Simulation summary

[r2SCAN+rVV10] Cu₇Si (Fm3̄m): unit cell volume (32 atoms) = 364.0 Å³, volume per atom = 11.38 Å³
[r2SCAN meta-GGA] Zr₂Mn₅Sn₃ (P4mm): unit cell volume = 196.7 Å³, number of atoms in the cell = 10